Calculated properties

- YCuPb in P63mc, hole carriers: r2SCAN + SOC (remark: The undoped crystal's own electrons and holes change the coefficient by 10 μV/K or more up to 10²⁰ per cm³ at 300 K, up to 10²⁰ at 600 K and up to 10²¹ at 900 K, and the second set's often at heavier doping and lower temperature too. Those values, of which some even have their sign reversed, hang on the overlap, and on giving electrons and holes the same relaxation time. r2SCAN can close a real gap. HSE06 gives these bands no gap) maximum S²σ/τ at 300 K 0.36 ×10¹⁰ W/(m K² s), maximum S²σ/τ at 600 K 1.5 ×10¹⁰ W/(m K² s), maximum S²σ/τ at 900 K 2.1 ×10¹⁰ W/(m K² s)
- cubic NdSe(100) on a tetragonal Ag2ZnSnS4(001) substrate: r2SCAN+rVV10 with HSE06 band edges (remark: this method failed a lab check: a barrier's change between two metals on one substrate; 4f levels left out) ΦBn 0.16 eV, ΦBp 1.16 eV
- HgSnSe in Cmme: r2SCAN+rVV10 average interband ε₂ between 800 and 2500 nm 15
- Fe4O4(AsO4)3 in P-43m: r2SCAN+U energy above the ground-state hull 208 meV atom⁻¹, ρ_calc 2.48 g/cm³
- Sc3TiC2Se2 in P3m1: r²SCAN shortest Ti–C distance 2.24 Å, shortest Sc–C distance 2.31 Å, shortest Ti–Se distance 2.64 Å, shortest Sc–Se distance 2.72 Å
- Na2Sr2N in P-3m1: GGA-PBEsol phonon contribution to the resistivity at T = 300 K along the best-conducting axis 7.21 micro-ohm cm, ratio of the resistivity along the least conductive direction to that along the most conductive 71.88, phonon-limited electrical resistivity at 77 K from the Ziman formula 2.04 micro-ohm cm, relative temperature coefficient of the electron-phonon resistivity, d(ln ρ)/dT, at 300 K 0.355 % per K, electron mean free time in the Drude model at 300 K 33.3 fs, Drude plasma frequency ωp from PBEsol 3.70 eV
- Sc3InYN5 in R3m: r²SCAN formation energy from the elements -1.65 eV atom⁻¹
- ErPO4 in I41/amd: r²SCAN strongest infrared line wavenumber 992 1/cm, highest infrared intensity among the vibrational modes 2142 km/mol, infrared intensity sum 4680 km/mol, highest polar LO phonon frequency 1191 1/cm
- Cs2SbI5 in I4mm: r2SCAN+rVV10 effective mass of electrons in the (001) plane 0.57 m_e, electron effective mass me* along the c direction 0.86 m_e
- SiTe in Cmc21: r2SCAN and r2SCAN+rVV10 (remark: signs depend on the cell's orientation) linear EO (Pockels) coefficient r33 28.6 pm/V, linear EO (Pockels) coefficient r23 8.99 pm/V, linear EO (Pockels) coefficient r42 4.55 pm/V, linear EO (Pockels) coefficient r51 1.24 pm/V, linear EO (Pockels) coefficient r13 0.37 pm/V
- VCoAl in Cmcm: r²SCAN shortest Co–Al distance 2.46 Å, minimum V–V interatomic distance 2.47 Å
- MgTaPt6 in P4/mmm: r²SCAN lightness in the CIE L*a*b* color space 80, b* -7, CIELAB chroma C* 7
- Rb2NaHgF6 in I4/m: r2SCAN shifted to the HSE06 gap RI at 589 nm (polarization ⊥ c) 1.51, n (E ∥ c, λ = 589 nm) 1.19
- VWCN in P3m1: PET-MAD-S 1.6 (machine-learned potential) c44 160.9 GPa, Poisson's ratio (Hill) 0.317, vL (polycrystal) 6.364 km/s, S-wave velocity of the polycrystalline material 3.296 km/s, elastic Debye temperature θD 515.6 K
- amorphous Zr57Sc35Sr8 oxide: r2SCAN+rVV10 (remark: a learned potential made the glass) specific heat capacity in the harmonic approximation at 500 K 0.600 J g⁻¹ K⁻¹, specific heat capacity in the harmonic approximation at 600 K 0.619 J g⁻¹ K⁻¹
- Ag5MgSbO6 in P-31c: r²SCAN shear modulus 34.5 GPa, elastic modulus 94.9 GPa, Poisson's ratio (μ) 0.37, ρ_calc 7.49 g/cm³, bulk modulus (K) 124 GPa, universal elastic anisotropy (AU) 2.8
- V36Rh17GeC18 in P-6m2: r²SCAN shear modulus 110 GPa, elastic modulus 290 GPa
- LaY3Cr4O12 in Pm: r2SCAN+U shifted to the HSE06 gap photon energy at which the direct absorption coefficient reaches 1 μm⁻¹ 4.64 eV, calculated onset energy in excess of the band gap Eg 0.25 eV, photon energy at which the direct absorption coefficient reaches 10 μm⁻¹ 5.20 eV, absorption coefficient at 589 nm from direct transitions 0.00 per μm, theoretical maximum power conversion efficiency of a 0.5 μm thick solar cell from direct absorption 0.0 %
- Sc(NO3)3 in P21/c: r2SCAN+rVV10 layer exfoliation energy 16.9 meV Å⁻², exfoliation energy E_exf 18 meV atom⁻¹, ionization potential (IP) of the isolated layer 8.85 eV, monolayer electron affinity χ 5.17 eV, layer thickness d (between outermost atomic centres) 10.11 Å
- Ta3Be2 in P4/mbm: r²SCAN bulk modulus K 195 GPa
- Sc4N2Te3 in Pnma, ε_[100] = +3%, uniaxial: PET-MAD-S 1.6 (machine-learned potential) strain-induced change in total energy 5.452 meV atom⁻¹, uniaxial stress (tension positive) 2.510 GPa
- Pd2Sc2O7 in Fd-3m: r²SCAN Froehlich coupling parameter of the electron polaron 1.24, electron polaron binding energy 62 meV, electron polaron mass 1.3 m_e, Fröhlich α (holes) 1.78, binding energy of the hole polaron 90 meV, h⁺ polaron eff. mass 2.9 m_e
- SrMg2As2 in P-3m1, holes: HSE06 + SOC thermoelectric power (TEP) at 300 K with doping of 1e+18 per cubic centimetre 475 μV/K, thermoelectric power (TEP) at 300 K with doping of 1e+19 per cubic centimetre 281 μV/K, thermoelectric power (TEP) at 300 K with doping of 1e+20 per cubic centimetre 114 μV/K, thermoelectric power (TEP) at 300 K with doping of 1e+21 per cubic centimetre 41 μV/K
- α-As2Se3, Se antisite on the As site (SeAs), Wyck. 4e, frac. coords [0.37, 0.2, 0.76]: r2SCAN+rVV10 with HSE06 band edges (0/1+) thermodynamic transition level above the valence band edge 0.82 eV, (0/1+) thermodynamic transition level below the conduction band edge 1.18 eV, (1-/0) thermodynamic transition level above the valence band edge 0.94 eV, (1-/0) thermodynamic transition level below the conduction band edge 1.06 eV
- AgPtO2 in P2/m: r²SCAN C46 -16.9 GPa
- LuPdSn in P31m: r²SCAN density of states N(E) averaged over approximately EF ± 0.4 eV 0.365 states/eV per atom
- CeAgGe in P63mc, T = 600 K: r²SCAN 50% thermal conductivity accumulation frequency 41 1/cm, 90% thermal conductivity accumulation frequency 102 1/cm
- CoSiN2 in P63/mmc: SCAN density of states N(E) averaged over approximately EF ± 0.2 eV 0.717 states/eV per atom
- Sc2Fe2Si2C in C2/m: r²SCAN C11 298 GPa, C12 94.5 GPa, C13 64.4 GPa, C22 281 GPa, C23 120 GPa, C33 246 GPa
- SrCaBiCmO6 in P-1: r²SCAN m*_DOS (electrons) 0.59 m_e, conduction-band effective DOS at 300 K 1.1e+19 cm^-3, ΔE to next CB (same spin) 0.08 eV, effective mass of a hole (m*h) 9.6 m_e, hole DOS mass mdh 8.8 m_e, effective density of states in the valence band at 300 K 6.6e+20 cm^-3
- Ta3Co4Ge2Si2 in Immm: HISS calculated electronic band gap 0.00 eV
- BaSeCl in Immm: r2SCAN+rVV10 CBM effective mass 0.39 m_e